{"formula": "Ca2InBi5", "sg": "I4/mmm, No. 139", "xc": "r2SCAN meta-GGA", "bulk modulus B [GPa]": 46}
{"formula": "ordered PdSn0.25Si0.75", "sg": "Pm, No. 6", "xc": "r2SCAN meta-GGA", "Im ε_inter at ħω = 0.5 eV": 39, "Im ε_inter at ħω = 0.75 eV": 23, "Im ε_inter at ħω = 1 eV": 20, "Im ε_inter at ħω = 1.25 eV": 18, "Im ε_inter at ħω = 1.5 eV": 19, "Im ε_inter at ħω = 2 eV": 20}
{"formula": "Ba2LaRuO6", "sg": "R-3, No. 148", "case": "-1% uniaxial strain along [11-20]", "xc": "DFT (PBEsol)", "remark": "not the ground state", "softest optical mode frequency at q = 0 (negative if unstable) [cm⁻¹]": 52.92}
{"formula": "Sc2Mg2AuHgZn2", "sg": "P-4m2", "xc": "r2SCAN meta-GGA", "plasma energy [eV]": 4.76, "RMS Fermi velocity [×10⁵ m/s]": 7.25, "figure of merit ρ0λ [×10⁻¹⁶ Ω m²]": 16.9, "ωp,min [eV]": 4.35, "largest intraband plasma frequency [eV]": 4.95, "product of resistivity and electron mean free path along the most favourable axis [×10⁻¹⁶ Ω m²]": 15.6}
{"formula": "Y4Mg5Ni2", "sg": "P2/m, No. 10", "xc": "r2SCAN meta-GGA", "reflectance at 450 nm [%]": 52, "reflectance at 550 nm [%]": 55, "reflectance at 633 nm [%]": 60, "reflectance at 650 nm [%]": 62}
{"formula": "TiZnGaAl", "sg": "Pmmm, No. 47", "xc": "r2SCAN meta-GGA", "median phonon energy weighted by contribution to the resistivity at 77 K [meV]": 20}
{"formula": "MgCu2GeSe4", "sg": "I-4, No. 82", "xc": "PET-OMAD-S (machine-learned potential)", "atomic volume [Å3/atom]": 22}
{"formula": "Np(P2S6)2", "sg": "I4_1/a, No. 88", "xc": "r2SCAN meta-GGA", "energy above the convex hull [meV per atom]": 0.0, "cohesive energy Ec [eV per atom]": 3.70, "theoretical density [g/cm^3]": 2.90, "formation enthalpy with spin-orbit coupling [eV per atom]": -0.533}
{"formula": "stibnite (Sb2S3)", "xc": "HSE06 + SOC", "undoped thermopower S at 900 K with relaxation time inversely proportional to the DOS [uV/K]": -573}
{"formula": "Rb2Na4Co2O5", "sg": "P42/mnm", "xc": "HSE06 hybrid DFT", "electronic part of the relative permittivity (εel)": 3.10, "refr. index": 1.76, "Δn": 0.016, "sub-bandgap reflectance": 0.076, "electronic polarizability volume [Å³ per formula unit]": 20.7}
{"formula": "NbRu2Pt", "sg": "P4/mmm, No. 123", "case": "molybdenum-for-niobium substitution, 1 in 8", "xc": "HSE06 hybrid DFT", "substitution energy [eV]": 1.2}
{"formula": "ordered Cs1.5Na0.5OsO4", "sg": "P-3m1, No. 164", "xc": "r2SCAN meta-GGA", "abs(m_spin) on Os (SOC) [μB]": 0.63, "abs(m_spin) on O (SOC) [μB]": 0.18}
{"formula": "C7H14Cl2N4O2Zn", "sg": "P-1", "xc": "HSE06 hybrid DFT", "calculated VBM–CBM gap [eV]": 5.8}
{"formula": "TiSn2O6", "sg": "P-31m", "xc": "HSE06+BSE", "binding energy E_bind of the lowest momentum-direct exciton [eV]": 0.727, "EX (lowest bright state) [eV]": 3.631, "BSE refractive index at 589 nm": 2.336}
{"formula": "Hf2Si3C5", "sg": "Imm2", "xc": "DFT (PBEsol)", "softest optical mode frequency at q = 0 (negative if unstable) [cm⁻¹]": 112.7}
{"formula": "CrMnAu2", "sg": "I-4m2, No. 119", "xc": "r2SCAN meta-GGA", "saturation magnetic polarisation Js [T]": 0.021, "spin polarization at the Fermi level [%]": 6}
{"formula": "C7H6ClN3O4S2", "sg": "P1, No. 1", "case": "+0.5% biaxial strain in the (001) plane", "xc": "MS1", "calculated minimum direct energy gap [eV]": 3.877}
{"formula": "TiNbAu4", "sg": "P4/mmm, No. 123", "xc": "r2SCAN meta-GGA", "plasma energy [eV]": 6.29, "RMS Fermi velocity [×10⁵ m/s]": 6.30, "figure of merit ρ0λ [×10⁻¹⁶ Ω m²]": 8.64, "ωp,min [eV]": 5.04, "largest intraband plasma frequency [eV]": 6.83, "product of resistivity and electron mean free path along the most favourable axis [×10⁻¹⁶ Ω m²]": 7.47}
{"formula": "Fr4AlSbCl12", "sg": "P4/mmm", "case": "121Sb Mössbauer spectrum", "xc": "r2SCAN+rVV10", "δIS (Sb, rel. to InSb) [mm/s]": 4.61, "quadrupolar coupling constant at the Sb nucleus [mm/s]": 0.14, "electric field gradient Vzz at Sb [×10²¹ V/m²]": -0.31, "asymmetry parameter of the electric field gradient at Sb": 0.00}
{"formula": "KLiSe", "sg": "P4/nmm", "xc": "r2SCAN meta-GGA", "effective mass of conduction electrons within the a–b plane [m_0]": 0.33, "electron mass parallel to the c-axis [m_0]": 0.28}
{"formula": "Na2SrNpO4", "sg": "P2/m, No. 10", "xc": "HSE06 hybrid DFT", "calculated VBM–CBM gap [eV]": 3.0}
{"formula": "ordered Mg0.5Cd0.5O", "sg": "Pmmn, No. 59", "xc": "HSE06 hybrid DFT", "calculated widest DOS gap near the Fermi level EF [eV]": 2.562, "calculated energy gap between occupied and unoccupied states [eV]": 2.562}
{"formula": "Sc4AuGa3", "sg": "P4/mmm, No. 123", "case": "(110) slab, 11.8 Å film", "xc": "r2SCAN+D3(BJ)-ATM", "electronic density of states near the Fermi level (within about 0.2 eV) [states/eV per atom]": 0.704}
{"formula": "CrCl3", "sg": "C2/m", "xc": "optB88-vdW", "formation energy from the elements [eV per atom]": -1.4, "experiment": "formation enthalpy = -570.3 kJ/mol (monoclinic, 298 K)"}